Simulation summary

1. OsO2 (space group No. 136): r2SCAN0 computed bandgap 1.83 eV
2. rock-salt CdO: HSE06+D3(BJ) computed bandgap 0.89 eV; vs experimental value: optical gap 2.1 eV (mostly optical values, may exceed electronic gap)
3. ZnSiSbP (space group No. 24): r2SCAN0 computed bandgap 1.87 eV
4. Cs7K2Ag3As2I6 (space group No. 166): hybrid DFT (HSE06) computed bandgap 2.34 eV